First-principles data

Crystal	Symmetry	Case	Theory	Remark	Result
EuZnSi	P6_3/mmc	-	DFT-HSE06	-	softest optical mode frequency at q = 0 (negative if unstable) 74.73 cm⁻¹
SrPdO3	P6_322	-	DFT-PBEsol	without LO-TO splitting	highest-frequency Γ mode without LO–TO splitting 610 cm⁻¹
LiTl2Np3O12	R-3m	-	DFT-r2SCAN	-	energy separation between the two highest valence bands 0.36 eV
Mg2ZnO3	Cmc2_1	-	DFT-r2SCAN	-	stiffness matrix element C44 52.0 GPa; stiffness matrix element C55 50.4 GPa; stiffness matrix element C66 46.1 GPa
Pr2CoCu3B4	C222	-	DFT-PBEsol	-	density of states N(E) averaged over approximately EF ± 0.4 eV 1.587 states/eV per atom; spin polarization around the Fermi energy 62.57 %; largest atomic spin magnetic moment 1.787 μ_B
Mg3Cd2HgTe6	Cm	under uniaxial strain of -1.5% in the [100] direction	DFT-HSE06	-	length of lattice vector a 16.78 Å; b lattice parameter 4.629 Å; c-axis length 11.02 Å; density 5.091 g/cm3; avg. NN distance rNN 2.807 Å; shortest Te–neighbor distance in the first coordination shell 2.791 Å
ScPtCuSn	F-43m	-	DFT (LDA)	-	calculated electronic band gap 0.00 eV
alpha-MoTe2	-	nitrogen-for-tellurium substitution	r2SCAN+rVV10 with HSE06 band edges	-	transition level ε(-1/0) measured from the VBM 0.35 eV; transition level ε(-1/0) measured down from the CBM 0.84 eV
MnH2Cl2	C2/m	-	r2SCAN+SOC	-	MAE per unit volume 0.0001 MJ/m³; anisotropy energy E_ani 0.0001 meV per magnetic atom; magnetization due to electron spin 0.61 T
Mg2RuH4	Cmcm	Li substituting for Mg, 1 in 16	DFT-HSE06	doubtful: the cell isn't fully relaxed	energy of substitution 1.14 eV
BaLaRh	R-3m	-	r2SCAN+rVV10	-	interband ε2 at 3 eV 12; interband ε2 at 5 eV 3.5
clinopyroxene ZnSiO3	C2/c	interstitial O	r2SCAN with HSE06 band edges	-	transition level ε(0/+1) measured from the VBM 1.20 eV; transition level ε(0/+1) measured down from the CBM 4.34 eV; transition level ε(-2/-1) measured from the VBM 3.00 eV; transition level ε(-2/-1) measured down from the CBM 2.54 eV
fcc Ag(111)/cubic SrN2O6(111) junction	-	-	r2SCAN+rVV10	this method failed a lab check: work of separation	work of separation W_sep 0.330 J/m²
Zn2SnS4	I-42m	negative charge carriers (e⁻)	r2SCAN+SOC	-	S (600 K, doping 1e+18 cm⁻³) -427 uV/K; S (600 K, doping 1e+19 cm⁻³) -236 uV/K; S (600 K, doping 1e+20 cm⁻³) -92 uV/K; S (600 K, doping 1e+21 cm⁻³) -72 uV/K
BaAu2Bi2	P4/nmm	-	r2SCAN+rVV10	-	Fermi-level density of states g(EF) in the presence of SOC 0.32 per eV per atom
ordered Mg2In2.5Ga0.5	P-1	-	DFT-r2SCAN	-	CIELAB lightness L* 94; CIELAB a* (+ red, − green) 0.00; b* value 0.00; CIELAB chroma C* 0.00